Computed values

We ran r²SCAN on dititanium nitride (R-3m) and found that its nearest-neighbour bond length d(Ti–N) is 2.07 Å.